DFT results

r2SCAN shifted to the HSE06 gap run on BaSr2PbF8 (#139) finished: refractive index at long wavelengths = 1.57, electronic permittivity = 2.46, refractive index at 589 nm = 1.58, birefringence at long wavelengths = 0.003, birefringence at 589 nm = 0.002, Abbe number = 59
r2SCAN+rVV10 shifted to the HSE06 gap run on Ba4As2Se (Fd-3m) finished: refractive index at long wavelengths = 2.34, electronic permittivity = 5.49, refractive index at 589 nm = 2.72, onset of direct absorption at 1 per μm = 2.27 eV, computed onset above band gap = 0.61 eV, onset of direct absorption at 10 per μm = 2.54 eV